First-principles data

Compound & Space group & Case & Functional & Result \\
\hline
demicheleite-(Br) (BiSBr) & - & - & r²SCAN+rVV10 with independent particles and r²SCAN+rVV10's gap, at long wavelengths & independent-particle birefringence Δn in the long-wavelength limit 0.274; zero-frequency IPA refractive index n(0) 2.91 \\
AlInPAs & Pmm2 & +2.4% biaxial strain in the (001) plane & PBE0 & calculated energy band gap 2.18 eV \\